First-principles data

compound; symmetry; functional; result
trigonal ordered Sn0.25Si0.75; #156; PET-OMAD-S (machine-learned potential); volume of the conventional unit cell (4 atoms) 93.00 Å³
trigonal ordered Ga0.25Al0.75P; #156; DFT-LDA; "unit cell volume (8 atoms) 159.5 Å³; volume per atom 19.94 Å³"
CePt; Cmcm; revPBE; "unit cell volume 193.3 Å³; number of formula units Z 4"
SrNb2O3(PO4)2; R-3m; r²SCAN; "unit-cell volume (hexagonal axes) 668.2 Å³; number of formula units Z 3"
monoclinic Sc3Si4Bi3; #14; r²SCAN+rVV10; "volume of the unit cell 1827 Å³; number of formula units Z 8"
orthorhombic CuNi3Al6; #38; r²SCAN; "unit-cell volume 254.3 Å³; number of formula units Z 2"
trigonal Hf4TiN4Cl; #164; GGA-PBE; "unit cell volume (Z = 2) 274.0 Å³; volume per atom 13.70 Å³"
PaPbSb; P4/nmm; r²SCAN+rVV10; unit cell volume (Z = 2) 166.6 Å³